[r2SCAN+rVV10] tetragonal AgIn3P2Te2 (001) surface in P-4m2: γ_surf = 0.3 J m⁻²
[r2SCAN meta-GGA] orthorhombic FeAsP in Pmn2_1: elastic modulus c11 = 291 GPa, elastic modulus c12 = 110 GPa, elastic modulus c13 = 30.8 GPa, elastic modulus c22 = 381 GPa, elastic modulus c23 = 74.7 GPa, elastic modulus c33 = 423 GPa
[HSE06 hybrid DFT] rhombohedral YAg3F6 in R-3c: optical permittivity ε_opt = 2.61, refr. index = 1.62, optical birefringence = 0.029, reflectance in the transparent region below the gap = 0.056, electronic polarisability = 13.5 Å³ per formula unit
[r2SCAN with HSE06 band edges] orthorhombic dicalcium germanide, substitutional vanadium on the Ca site, site 4c at 0.15 0.25 0.58: E_ZPL (electron capture, initial charge +1) = 0.58 eV, relaxation energy E_rel (electron capture, initial charge +1) = 0.22 eV, ⟨ħω⟩ (e⁻ capture, initial q = +1) = 18 meV, lower limit on the Huang–Rhys factor for electron capture by a center of charge +1 = 12.0, classical ΔEb for nonradiative electron capture at charge +1 = 0.15 eV, emission maximum assuming radiative electron capture by a center of charge +1 = 0.36 eV
[DFT (PBEsol)] Sc3Sb2Te, slab model of the (010) surface, about 12 Å thick ({110} on the underlying cubic axes), with Nb for the outermost Sb: average distance from each atom to its closest neighbor = 2.894 Å, thickness t measured between outermost atomic centres = 11.12 Å, shortest interatomic distance between a substituted site and the remainder of the film = 2.997 Å
[r2SCAN meta-GGA] orthorhombic LaRh5Si2 in Immm: EFG Vzz (La) = 2.15 ×10²¹ V/m², asymmetry parameter of the electric field gradient at La = 0.53, size of the La NMR quadrupolar coupling CQ = 10.7 MHz, highest NQR transition frequency for La = 2.22 MHz, EFG Vzz (Si) = 2.75 ×10²¹ V/m², asymmetry parameter of the electric field gradient at Si = 0.43
[r2SCAN meta-GGA] rhombohedral BiAgSeTe in R-3m (remark: doubtful: it includes the strain energy of another functional's geometry): formation energy per atom = -0.2 eV atom⁻¹
[r2SCAN meta-GGA] orthorhombic CrBON in Pmc2_1: size of the B NMR quadrupolar coupling CQ = 1.56 MHz, highest NQR transition frequency for B = 0.786 MHz, EFG Vzz (O) = -8.54 ×10²¹ V/m², asymmetry parameter of the electric field gradient at O = 0.69, size of the O NMR quadrupolar coupling CQ = 5.29 MHz, highest NQR transition frequency for O = 1.47 MHz
[HSE06 hybrid DFT] monoclinic Cu2NiF6 in C2/c: maximum magnitude of the atomic-sphere moment μ(Ni) = 1.75 μ_B, maximum magnitude of the atomic-sphere moment μ(Cu) = 0.80 μ_B
[r2SCAN+rVV10] Al3BN4 in Cm, (010) surface: γ_surf = 2.1 J m⁻²
[HSE06 hybrid DFT] monoclinic Ag2ZnIn2S5 in Cm, In antisite on the Zn site (In_Zn): donor level (+1/0) above Ev = 1.22 eV, donor level (+1/0) below Ec = 0.02 eV
[r2SCAN+rVV10 with HSE06 band edges] orthorhombic ordered Hg0.5Cd0.5S in Pmn2_1, vacant S site (Va_S), site 2a at 0 0.08 0.62 (remark: further charges may be stable): transition level (+2/0) above Ev = 0.64 eV, transition level (+2/0) below Ec = 0.60 eV